[SevenNet-l3i5 (machine-learned potential)] rhombohedral HfMoCSi (#160): unit-cell volume (hexagonal axes, 12 atoms) = 172.5 Å³
[GGA-PBEsol] monoclinic Mn2FeCoAs8 (#12): unit-cell volume = 360.2 Å³, number of atoms in the cell = 24
[LAK] rhombohedral lithium osmate (LiOsO3) (#167): unit-cell volume (hexagonal axes, 30 atoms) = 302.6 Å³
[PET-OMat-S (machine-learned potential)] tetragonal GaB2As2Sb (#119): unit-cell volume (12 atoms) = 222.7 Å³
[GGA-PBE] orthorhombic Cu3CoNi2P3 (#38): unit-cell volume (18 atoms) = 213.8 Å³
[GGA-PBEsol] fcc platinum: unit-cell volume (4 atoms) = 60.44 Å³
[SCAN+rVV10] β-silver(I) molybdate: unit-cell volume (56 atoms) = 787.1 Å³, volume per atom = 14.06 Å³
[r2SCAN+rVV10] CsBi(SO4)2 (P321): unit-cell volume (12 atoms) = 199.9 Å³, volume per atom = 16.66 Å³
[r²SCAN] Mn7Pt9 (I4/mmm): unit-cell volume (Z = 2) = 473.6 Å³
[GGA-PBE] MgCd4O5 (R-3m): unit-cell volume (hexagonal axes) = 386.0 Å³, number of atoms in the cell = 30
[r2SCAN+rVV10] orthorhombic lead(II) sulfide (PbS) (#63): unit-cell volume (Z = 4) = 206.4 Å³
[r²SCAN] tetragonal Ta5Rh4Pd (#123): unit-cell volume = 157.1 Å³, number of formula units Z = 1, volume per atom = 15.71 Å³